According to r²SCAN, hexagonal perovskite Ba3ErRu2O9 has an entropy of lattice vibrations at 50 K of 36 J/(mol K), an entropy of lattice vibrations at 100 K of 116 J/(mol K), an entropy of lattice vibrations at 200 K of 260 J/(mol K), an entropy of lattice vibrations at 298 K of 374 J/(mol K), an entropy of lattice vibrations at 600 K of 606 J/(mol K) and an entropy of lattice vibrations at 1000 K of 790 J/(mol K).
According to r²SCAN, Nb$_3$Co$_2$Si (space group Fd$\bar{3}$m, #227) has an entropy of lattice vibrations at 50 K of 12.6 J/(mol K), an entropy of lattice vibrations at 100 K of 49.2 J/(mol K), an entropy of lattice vibrations at 200 K of 120.6 J/(mol K), an entropy of lattice vibrations at 298 K of 172.8 J/(mol K), an entropy of lattice vibrations at 600 K of 272.4 J/(mol K) and an entropy of lattice vibrations at 1000 K of 347.4 J/(mol K).
At the r²SCAN+rVV10 level, NaI (space group Fm-3m) shows an entropy of lattice vibrations at 50 K of 19.2 J/(mol K), an entropy of lattice vibrations at 100 K of 44.0 J/(mol K), an entropy of lattice vibrations at 200 K of 75.4 J/(mol K), an entropy of lattice vibrations at 298 K of 94.6 J/(mol K), an entropy of lattice vibrations at 600 K of 129.0 J/(mol K) and an entropy of lattice vibrations at 1000 K of 154.4 J/(mol K). In experiments on it, the standard entropy is 98.5 J/(mol K) (298 K).
At the r²SCAN level, Ba$_2$MoO$_3$F$_4$ (space group Cc, #9) shows an entropy of lattice vibrations at 50 K of 29 J/(mol K), an entropy of lattice vibrations at 100 K of 88 J/(mol K), an entropy of lattice vibrations at 200 K of 194 J/(mol K), an entropy of lattice vibrations at 298 K of 272 J/(mol K), an entropy of lattice vibrations at 600 K of 429 J/(mol K) and an entropy of lattice vibrations at 1000 K of 552 J/(mol K).